First-principles data

Mg₄La₄CdAg₃In₄ [P4̄3m]
functional: r2SCAN+SOC
conventional cell volume: 403.2 Å³
number of atoms in the cell: 16
volume per atom: 25.20 Å³

HfGeO₄ [I4₁/a]
functional: PET-OMat-S (machine-learned potential)
conventional cell volume: 253.1 Å³
number of atoms in the cell: 24
volume per atom: 10.55 Å³